optB86b-vdW predicts that CsYAgTe3 in Cmcm has a net moment per formula unit of 0.00 μB.
r²SCAN gives triclinic Mo4 O8 Sr1 in P-1, #2 a net magnetic moment of 0.00 μB/formula unit.
r2SCAN+rVV10 predicts that orthorhombic Al1 Co1 H2 O4 in Pmn21, #31 has a total magnetic moment per formula unit of 0.00 μB.
r²SCAN predicts that Li5Fe3Ti2O10 in P1 has a net magnetic moment of 0.00 μB per formula unit.
r²SCAN gives rhombohedral Eu1 Ge2 Li2 Mg2 in R-3m, #166 a net moment of 7.0 μB/formula unit.
PBEsol+SOC predicts that tetragonal CuNb2O6 (copper niobate) in P42/mnm, #136 has a net magnetic moment per formula unit of 1.00 μB.
r²SCAN gives orthorhombic Co2 Ni1 Pd6 in Fmmm, #69 a magnetic moment of 6.96 μB per formula unit.
r²SCAN predicts that hexagonal Au1 In1 La1 in P-62m, #189 has a magnetic moment per formula unit of 0.00 μB.